| Crystal | Space group | Case | Functional | Workfunction [eV] |
|---|---|---|---|---|
| Ag₂CuGeS₄ | I4̄ | (001) surface plane, terminated by Ag (out of AgCu) over 2 S | r²SCAN | 5.8 |